Simulation summary

Compound & Symmetry & System & Method & Δμ_tot [μB] \\
\hline
Fe2O2(TeO3) & #14 & neutral V_O defect, Wyckoff position 4e at (0.23, 0.11, 0.69), O-rich limit & r²SCAN+U & 0.0 \\